Simulation summary

Compound; Symmetry; Theory; Result
C2H8Li2N8O8; C2/c; r²SCAN+rVV10; "electron density of states mass 15 m_e; effective density of conduction states at 300 K 1.5e+21 per cm³; distance to the next conduction band 0.00 eV; hole mass 1.3 m_e; hole density of states mass 3.4 m_e; effective density of valence states at 300 K 1.6e+20 per cm³"
Nb₂MnIn; P4/mmm; DFT (r2SCAN); bulk modulus 135 GPa